cubic lithium arsenide in Fm-3m, cubic by PET-OMat-S (machine-learned potential) → cell volume (Z = 4) 229.5 Å³, volume per atom 14.35 Å³
hexagonal LaC<sub>8</sub> in P6/mmm, hexagonal by PET-OMAD-S (machine-learned potential) → cell volume 100.6 Å³, number of formula units Z 1
In2GaCrCl6 in R-3 by r²SCAN+U+rVV10 → cell volume (hexagonal axes) 779.4 Å³, number of atoms in the cell 30
monoclinic Al<sub>2</sub>Si<sub>2</sub>S<sub>5</sub>O in Cm, monoclinic by LAK → cell volume (Z = 2) 355.1 Å³, volume per atom 17.76 Å³
tetragonal SrSc<sub>2</sub>TiO<sub>6</sub> in P4/mmm, tetragonal by rigid-ion Morse (force field) → cell volume (10 atoms) 132.5 Å³
chalcopyrite silver indium selenide by M06-SX → cell volume (Z = 4) 447.2 Å³
tetragonal Cs<sub>2</sub>CdPdCl<sub>6</sub> in I4/mmm, tetragonal by r²SCAN+rVV10 → cell volume (Z = 2) 561.6 Å³
tetragonal perovskite strontium hafnate by GGA-PBEsol → cell volume (Z = 4) 268.7 Å³
Cu2MgGeSe4 in Pmn21 by r²SCAN → cell volume (Z = 2) 362.2 Å³
triclinic Ba<sub>4</sub>Zn<sub>3</sub>HgAs<sub>4</sub> in P1, triclinic by PBE0 → cell volume 350.8 Å³, number of atoms in the cell 12
CaPt2ZnGe in P4/nmm by PET-OMat-S (machine-learned potential) → cell volume 188.8 Å³, number of atoms in the cell 10
monoclinic C<sub>14</sub>H<sub>16</sub>Cl<sub>2</sub>N<sub>4</sub>O<sub>4</sub> in C2/c, monoclinic by r²SCAN+rVV10 → cell volume (160 atoms) 1549 Å³